PBEsol, harmonic gives RhPtSn (Pnma) (element: Sn) a ratio of the lowest phonon gap's upper edge to its lower (1 if there is no gap) by PBEsol of 1, a zero-point energy by PBEsol of 23.6 meV per atom, a vibrational entropy at 298 K by PBEsol of 120.3 J/(mol K), a mean frequency of Sn's vibrations by PBEsol of 149 cm⁻¹, a mean force constant of Sn by PBEsol of 177 N/m and a root-mean-square displacement of Sn along one axis at 0 K by PBEsol of 0.0347 Å. PET-OMAD-S (machine-learned potential) predicts that fcc Au has a mean linear thermal expansion coefficient at 300 K of 16.72 10⁻⁶/K, a mean Grüneisen parameter at 300 K of 3.353, a heat capacity at constant pressure at 300 K of 25.77 J/(mol K) and an entropy at 298.15 K of 48.54 J/(mol K). Experimentally, it has a linear thermal expansion coefficient of 14.1 10⁻⁶/K (300 K), a Grüneisen parameter of 2.95 (fcc, 298 K), a heat capacity of 25.4 J/(mol K) (bulk) and a standard entropy of 47.4 J/(mol K) (fcc, 298.15 K). r2SCAN, harmonic gives hexagonal AgKS (P63/mmc) (element: K) a ratio of the lowest phonon gap's upper edge to its lower (1 if there is no gap) by r2SCAN of 1.04, a zero-point energy by r2SCAN of 24.5 meV per atom, a vibrational entropy at 298 K by r2SCAN of 121.8 J/(mol K), a mean frequency of K's vibrations by r2SCAN of 116 cm⁻¹, a mean force constant of K by r2SCAN of 33 N/m and a root-mean-square displacement of K along one axis at 0 K by r2SCAN of 0.0635 Å. PBEsol gives alpha-GeTe (R3m) (P = 3 GPa) a lowest optical phonon at the zone centre (negative if imaginary) of 65.64 cm⁻¹, a mean linear thermal expansion coefficient at 300 K of 11.13 10⁻⁶/K, a thermal expansion coefficient across the c axis at 300 K of 13.91 10⁻⁶/K, a thermal expansion coefficient along the c axis at 300 K of 5.587 10⁻⁶/K, a mean Grüneisen parameter at 300 K of 1.220 and a heat capacity at constant pressure at 300 K of 49.22 J/(mol K). In the lab, GeTe (R3m) at ambient pressure shows a linear thermal expansion coefficient of 23 10⁻⁶/K (298 K) and a heat capacity of 51.9 J/(mol K) (298.15 K). PET-OMAD-S (machine-learned potential) predicts that trigonal GaAlScN3 (P3m1) has an entropy at 298.15 K of 94.80 J/(mol K). a learned potential, harmonic, at constant volume, on a structure that the potential relaxed and DFT didn't gives tetragonal Ir3Zr5Sc2 (P4/mbm) (element: Sc) a harmonic heat capacity at 298 K by a learned potential of 239 J/(mol K). PBEsol gives hexagonal SnKSb (P63mc) an entropy at 298.15 K of 140.76 J/(mol K). PBEsol, quasi-harmonic to first order, at constant pressure predicts that hexagonal elpasolite AlNaCs2F6 (R-3m) has a heat capacity at constant pressure at 300 K by PBEsol of 228 J/(mol K). PBEsol, harmonic predicts that orthorhombic SnMoTi (Cmcm) (element: Sn) has a ratio of the lowest phonon gap's upper edge to its lower (1 if there is no gap) by PBEsol of 1, a zero-point energy by PBEsol of 33.5 meV per atom, a vibrational entropy at 298 K by PBEsol of 93.0 J/(mol K), a mean frequency of Sn's vibrations by PBEsol of 145 cm⁻¹, a mean force constant of Sn by PBEsol of 164 N/m and a root-mean-square displacement of Sn along one axis at 0 K by PBEsol of 0.0335 Å. r2SCAN, harmonic, at constant volume predicts that wurtzite-derived Zn2PN3 has a harmonic heat capacity at 298 K by r2SCAN of 99.0 J/(mol K). PET-OMAD-S (machine-learned potential) gives cubic Al2IrLi (Fm-3m) a lowest optical phonon at the zone centre (negative if imaginary) of 204.1 cm⁻¹, a mean linear thermal expansion coefficient at 300 K of 10.83 10⁻⁶/K, a mean Grüneisen parameter at 300 K of 1.595, a heat capacity at constant pressure at 300 K of 87.40 J/(mol K) and an entropy at 298.15 K of 99.32 J/(mol K). PET-MAD, harmonic (on a structure that the potential relaxed and DFT didn't) gives γ-TiH (P42/mmc) (element: Ti) a ratio of the lowest phonon gap's upper edge to its lower (1 if there is no gap) by a learned potential of 3.26, a zero-point energy by a learned potential of 146.1 meV per atom, a vibrational entropy at 298 K by a learned potential of 26.2 J/(mol K), a harmonic heat capacity at 298 K by a learned potential of 24.2 J/(mol K), a mean frequency of Ti's vibrations by a learned potential of 231 cm⁻¹ and a root-mean-square displacement of Ti along one axis at 298 K by a learned potential of 0.069 Å. r2SCAN, harmonic, at constant volume gives monoclinic TlLuC2O6 (C2/c) a harmonic heat capacity at 298 K by r2SCAN of 163 J/(mol K). a learned potential, harmonic, on a structure that the potential relaxed and DFT didn't predicts that tetragonal RuCeN2 (P4/mmm) has a ratio of the lowest phonon gap's upper edge to its lower (1 if there is no gap) by a learned potential of 1.51, a zero-point energy by a learned potential of 57.0 meV per atom and a vibrational entropy at 298 K by a learned potential of 96.4 J/(mol K). a learned potential, harmonic, on a structure that the potential relaxed and DFT didn't predicts that Au3InSb2 (P-62m) has a ratio of the lowest phonon gap's upper edge to its lower (1 if there is no gap) by a learned potential of 1, a zero-point energy by a learned potential of 17.1 meV per atom and a vibrational entropy at 298 K by a learned potential of 291.6 J/(mol K). PBEsol gives trigonal AlInP2 (P3m1) a lowest optical phonon at the zone centre (negative if imaginary) of 71.89 cm⁻¹, a mean linear thermal expansion coefficient at 300 K of 3.348 10⁻⁶/K, a thermal expansion coefficient across the c axis at 300 K of 3.342 10⁻⁶/K, a thermal expansion coefficient along the c axis at 300 K of 3.361 10⁻⁶/K, a mean Grüneisen parameter at 300 K of 0.480 and a heat capacity at constant pressure at 300 K of 87.04 J/(mol K).